{"compound": "Li4TiGe3B4O16", "space_group": "P2", "method": "r2SCAN", "total spin moment [μB/formula unit]": 0.00}
{"compound": "GeSiTi", "space_group": "Fdd2", "method": "r2SCAN", "M_tot per f.u. [μ_B]": 0.00}
{"compound": "Ac6Ge2MnS14", "space_group": "P3", "method": "r²SCAN+rVV10", "net magnetic moment [μB per formula unit]": 5.00}
{"compound": "LiRbS2Zn", "space_group": "I-4m2", "method": "PBE", "magnetic moment [μB/formula unit]": 0.00}
{"compound": "Fe2Mg3MnPt6", "space_group": "Cmmm", "method": "HSE06", "remark": "not the ground state; doubtful: the run may have ended in a false, metastable or unconverged electronic or spin state", "total magnetic moment per formula unit [μB]": 12.30}
{"compound": "IrSi2U", "space_group": "Immm", "method": "LDA", "remark": "another spin order may be lower", "magnetic moment [μB/formula unit]": 1.30}
{"compound": "HgFeAl4Se8", "space_group": "F-43m", "method": "LDA", "remark": "another spin order may be lower", "magnetic moment [μB/formula unit]": 4.00}
{"compound": "FeLa2MoSi2", "space_group": "P-4m2", "method": "PBE", "remark": "another spin order may be lower", "net magnetic moment [μB per formula unit]": 2.18}
{"compound": "AuPSr", "space_group": "P6_3/mmc", "method": "HSE06", "net magnetic moment [μB per formula unit]": 0.00}
{"compound": "Co4PdZr", "space_group": "F-43m", "method": "r2SCAN", "total magnetic moment [μB/formula unit]": 6.3}
{"compound": "B2CaN4Th", "space_group": "R32", "method": "r²SCAN+rVV10", "total magnetic moment [μB/formula unit]": 0.00}
{"compound": "F6Rb2Sn", "space_group": "P-3m1", "method": "r2SCAN", "total spin moment [μB/formula unit]": 0.00}
{"compound": "CrS4Zn2", "space_group": "Aem2", "method": "LDA", "remark": "another spin order may be lower", "magnetic moment per formula unit [μB]": 2.00}
{"compound": "Cl8CsPa2", "space_group": "P-1", "method": "r²SCAN+rVV10", "total magnetic moment per formula unit [μB]": 3.00}
{"compound": "C22H22Cl2CuN2O8S2", "space_group": "P-1", "method": "r²SCAN+rVV10", "magnetic moment [μB/formula unit]": 1.00}
{"compound": "AsLiSr", "space_group": "Pnma", "method": "r2SCAN", "magnetic moment [μB per formula unit]": 0.00}